First-principles data

* NaO2Cl (space group No. 15): v2-sregTM electron effective mass m* 1.03 mₑ